Computed values

We ran DFT-LDA on B2 MnRh and found that its volume of the unit cell is 25.76 Å³ and its number of atoms in the cell is 2.
We ran r2SCAN meta-GGA on Ta$_{6}$CoC$_{3}$S$_{6}$ (space group C2/m, monoclinic) and found that its volume of the unit cell (32 atoms) is 479.7 Å³.
We ran r2SCAN+rVV10 on NbTiSe$_{4}$ (space group P2/m, monoclinic) and found that its volume of the unit cell is 135.9 Å³ and its number of formula units Z is 1.
We ran r2SCAN meta-GGA on Sb$_{2}$SeS$_{2}$ (space group P2$_{1}$, monoclinic) and found that its volume of the unit cell (10 atoms) is 307.8 Å³.
When In$_{2}$AuBaGe (space group I4mm, tetragonal) is calculated with SevenNet-0 (machine-learned potential), the volume of the unit cell is 270.4 Å³, the number of atoms in the cell is 10 and the volume per atom is 27.04 Å³.
We ran MACE-MPA-0 (machine-learned potential) on Pb$_{3}$Sn$_{3}$Si$_{2}$ (space group P3m1, trigonal) and found that its volume of the unit cell (Z = 1) is 271.2 Å³.
We ran GGA-PBEsol on GaAl$_{2}$Lu$_{2}$N$_{5}$ (space group R$\bar{3}$m, rhombohedral) and found that its volume of the unit cell (hexagonal axes) is 313.9 Å³, its number of atoms in the cell is 30 and its volume per atom is 10.46 Å³.
We ran HSE06+D3(BJ) on Lu$_{2}$YF$_{3}$Br$_{6}$ (space group C2/m, monoclinic) and found that its volume of the unit cell (Z = 2) is 647.4 Å³.